DFT results

compound; symmetry; case; theory; remark; result
amorphous HfSiO4; -; B(Si) center, site-averaged; HSE06; "this method missed its lab check; a learned potential made the glass"; "vertical trap level above the valence band edge for q = 0 → -1 3.44 eV; vertical defect level below E_c, charge state 0 to -1 2.51 eV"
MgRh2Sb; P4/mmm; -; r2SCAN; -; formation energy -0.55 eV per atom
GaAsSe; Pbam; interstitial H; r2SCAN+rVV10, against HSE06's band edges; -; "ionisation energy of the defect's deepest level with respect to the closer band edge 0.72 eV; donor ionization energy ΔE_D from the conduction band edge 0.72 eV; acceptor transition level relative to the valence band maximum 1.15 eV; E_f(H_i⁺, E_F = E_VBM) 0.50 eV"
monoclinic Pt6PdNi2; C2/m, monoclinic; -; r2SCAN; -; "mean Bader atomic volume of nickel 10.3 Å^3; mean Bader atomic volume of palladium 14.2 Å^3; mean Bader atomic volume of platinum 16.0 Å^3"
MnRh4Ga5; P4/mmm; -; r2SCAN; -; "zz component of the Mn electric-field-gradient tensor in its principal axis system 2.95 ×10²¹ V/m²; EFG asymmetry parameter η at the Mn site 0.00; absolute value of the nuclear quadrupole coupling constant of manganese 23.5 MHz; highest NQR transition frequency for Mn 7.06 MHz"
rhombohedral GaScO3; R-3, rhombohedral; p-type carriers; HSE06 with spin–orbit coupling; -; "(S²σ/τ)_max at T = 300 K 52 ×10¹⁰ W/(m K² s); (S²σ/τ)_max at T = 600 K 66 ×10¹⁰ W/(m K² s); (S²σ/τ)_max at T = 900 K 68 ×10¹⁰ W/(m K² s)"
ZnMoN2; P63mc; electrons; HSE06 with spin–orbit coupling; -; "Seebeck coefficient α for a doping density of 1e+18/cm³ at 300 K -532 μV K⁻¹; Seebeck coefficient α for a doping density of 1e+19/cm³ at 300 K -337 μV K⁻¹; Seebeck coefficient α for a doping density of 1e+20/cm³ at 300 K -160 μV K⁻¹; Seebeck coefficient α for a doping density of 1e+21/cm³ at 300 K -48 μV K⁻¹"
rhombohedral Al2Ga4BAs7; R3m, rhombohedral; -; PET-OMAD-S (machine-learned potential); -; "second-order elastic constant C44 34.98 GPa; Poisson's ratio (Hill) 0.265; calculated Vickers hardness (empirical relation) 5.926 GPa; v_L (polycrystal) 5.053 km/s; polycrystalline transverse sound velocity 2.858 km/s; Debye temperature Θ_D from the average sound velocity 340.7 K"
AgIn(SO4)2; C2/m; Ag vacancy; r2SCAN with HSE06 band edges; further charges may be stable; "transition level ε(−/0) measured from the VBM 1.32 eV; transition level ε(−/0) measured down from the CBM 2.99 eV"
Pd5AgGe; P4/mmm; -; r2SCAN; -; average volume per atom 15.9 Å³/atom
Cs2KSn2Cl7; I4/mmm; -; r2SCAN+rVV10; -; "Cs 5p PDOS per atom integrated over occupied states 6.0; VBM-referenced center of mass of the occupied Cs 5p partial DOS -8.98 eV; K 3p PDOS per atom integrated over occupied states 6.0; VBM-referenced center of mass of the occupied K 3p partial DOS -14.93 eV; Sn 5s PDOS per atom integrated over occupied states 1.9; VBM-referenced center of mass of the occupied Sn 5s partial DOS -5.70 eV"
LaBN2; P-1; -; r2SCAN; -; ω_LO,max 1277 cm^-1